Calculated properties

With PBEsol, we obtain for In5GaN3Sb3 (Pmm2) a unit cell volume (Z = 1) of 271.6 Å³.